Simulation summary

Ru₂FeAl [Fm3̄m, #225], under biaxial strain of +1.6% in the (110) plane, other dimensions fixed | DFT-r2SCAN (remark: not the ground state) | total magnetic moment per atom 0.81 μB/atom
Ca₃NbN₃ [Cmcm, #63] | DFT-r2SCAN | frequency of the lowest Γ-point optical mode (negative values denote imaginary frequencies) 32.96 cm^-1 | average κ_L at 300 K 6.312 W/(m K) | lattice thermal conductivity (κ_xx + κ_yy + κ_zz)/3 at 300 K with one isotope per element 6.346 W/(m K)
FeAlF₅ [Immm, #71], (010) slab, terminated by F over FeAlF₃, from the bulk band edges | r2SCAN+U | surface EA 2.87 eV
Na₅Mg₁₀In₄GaTe₂₀ [I4̄, #82], (310) slab | r2SCAN+rVV10 | γ_surf 0.42 J/m^2